{"formula": "TiMo", "sg": "Pm-3m, cubic", "xc": "r2SCAN", "conventional cell volume [Å³]": 31.37, "number of formula units Z": 1}
{"formula": "Pb4V2O4(Se2O5)(SeO3)4", "sg": "Fdd2", "xc": "PBE0", "conventional cell volume [Å³]": 4237, "number of formula units Z": 8}
{"formula": "CdTlSbS", "sg": "R3m, rhombohedral", "xc": "BLYP", "unit cell volume (hexagonal axes, 12 atoms) [Å³]": 417.8}
{"formula": "LiCa2InO4", "sg": "P4/mmm, tetragonal", "xc": "MACE-MPA-0 (machine-learned potential)", "cell volume [Å³]": 109.5, "number of formula units Z": 1}
{"formula": "HYSe2", "sg": "R3m, rhombohedral", "xc": "PBEsol", "conventional cell volume (hexagonal axes) [Å³]": 282.0, "number of atoms in the cell": 12}
{"formula": "ZrTi3Si4", "sg": "Pm, monoclinic", "xc": "r2SCAN", "volume of the conventional unit cell (8 atoms) [Å³]": 124.3}
{"formula": "Sc2SSe2", "sg": "Immm, orthorhombic", "xc": "PET-OMAD-S (machine-learned potential)", "conventional cell volume (Z = 2) [Å³]": 222.1}
{"formula": "FeIn2Te3Se", "sg": "P1, triclinic", "xc": "r²SCAN+rVV10", "cell volume (7 atoms) [Å³]": 222.7}